Calculated properties

HgCdSe4C4N4 [I-4, #82] by r²SCAN → splitting of the top two valence bands 0.09 eV
Ta2Pt3S8 [Pbam], electrons by r2SCAN + SOC (remark: The undoped crystal's own electrons and holes change the coefficient by 10 μV/K or more up to 10¹⁹ per cm³ at 900 K, and the second set's often at heavier doping and lower temperature too. Those values hang on the gap, and on giving electrons and holes the same relaxation time. r2SCAN usually makes a gap too narrow) → S at carrier concentration 1e+18 cm⁻³ and T = 300 K -521 μV/K, S at carrier concentration 1e+19 cm⁻³ and T = 300 K -326 μV/K, S at carrier concentration 1e+20 cm⁻³ and T = 300 K -156 μV/K, S at carrier concentration 1e+21 cm⁻³ and T = 300 K -30 μV/K
PtSn2VS8 [P2/m, #10] by r2SCAN+rVV10 → theoretical E_gap 0.0 eV
NbV2S6 [C2/m] by r2SCAN+rVV10 → G-modulus 22.3 GPa, Young's modulus of elasticity 55.3 GPa, Poisson's ratio σ 0.24, crystal density 3.76 g/cm³, bulk modulus (K) 31.7 GPa, universal anisotropic index 6.9
ZrHfSi2O8 [I-4m2, #119] by r²SCAN → mean Bader basin volume V_Bader of Hf 9.5 Å^3, mean Bader basin volume V_Bader of Zr 9.5 Å^3, mean Bader basin volume V_Bader of Si 2.8 Å^3, mean Bader basin volume V_Bader of O 13.2 Å^3
Al5Zr3 [Pmmm, #47] by r²SCAN → Zr 4d orbital occupancy per atom 3.3, centre of gravity of the occupied Zr 4d states with respect to the Fermi energy -1.91 eV, Al 3p orbital occupancy per atom 2.1, centre of gravity of the occupied Al 3p states with respect to the Fermi energy -3.09 eV
C16H15NO3 [P-1, #2] by r2SCAN+rVV10 → hole mass m_h at 9° off the b-axis 21 m_e, m* of holes at 12° from the a-axis 36 m_e
larnite (Ca2SiO4), at a temperature of 300 K by r²SCAN → third-order force as a percentage of the second-order force for classical thermal displacements 15, four-phonon share of heat-carrying phonon scattering in per cent 12, percentage of lattice thermal conductivity from wave-like tunnelling 24
Hf2CoIrNi2Si6 [R3m], 2 + 2 superlattice by GGA-PBEsol → D(E) averaged from about 0.4 eV below to about 0.4 eV above E_F 0.346 states/eV per atom
Zr2La2O5Se2 [I4/mmm, #139] by r²SCAN → u_rms,∥c(Se, 298 K) 0.085 Å, root-mean-square displacement of selenium perpendicular to the c axis at 298 K 0.077 Å
Ru2K5CsO9 [Pnma, #62] by r²SCAN → net magnetization 0.0 μB per atom
Fm-3m Ir(100) deposited on I4/mmm NbGa3(001) by r2SCAN+rVV10 → work of separation 5.80 J/m², shortest interfacial contact distance 2.64 Å, work function of the film minus that of the substrate 1.32 eV
Zn2Ag2Ca3Sb4 [P-3m1, #164] by r2SCAN+rVV10 → mean atoms-in-molecules (AIM) charge on Ca 1.43 e, mean atoms-in-molecules (AIM) charge on Ag -0.45 e, mean atoms-in-molecules (AIM) charge on Zn 0.36 e, mean atoms-in-molecules (AIM) charge on Sb -1.03 e
MgIr7 [Fm-3m] by r²SCAN → V/N 14 Å3/atom
CsRb2HgF5 [I4/mcm] by r²SCAN → F 2p orbital occupancy per atom 5.8, occupied F 2p band center relative to the valence band maximum -1.99 eV
Rb4HI3 [P2/c, #13] by r2SCAN+rVV10 → E_hull 43 meV per atom, energy of cohesion 2.56 eV atom⁻¹, crystal density 3.40 g/cm³, heat of formation with spin-orbit effects included -1.299 eV atom⁻¹